Simulation summary

Crystal, Symmetry, Theory, Remark, Result
Ag3F5, C2/m, DFT (r2SCAN), -, net moment per formula unit 1.00 μB
Cs2MnCl6, Fm-3m, r2SCAN+rVV10, -, net moment 0.00 μB per formula unit
RbMg2AlSe4, I-42m, DFT (r2SCAN), -, magnetic moment 0.00 μB per formula unit
HgNiPaSe3, P-1, r2SCAN+rVV10, -, net moment 0.00 μB per formula unit
U2PN2, P-3m1, DFT (LDA), -, net moment 0.94 μB per formula unit
Sc3CSe, P21/m, DFT (r2SCAN), -, total magnetic moment per formula unit 0.00 μB
SbCoO2S, Pmm2, rev-vdW-DF2, not the ground state, magnetic moment per formula unit 2.29 μB
KSrNb2O6, P4/mmm, r2SCAN+rVV10, -, net moment 0.00 μB/formula unit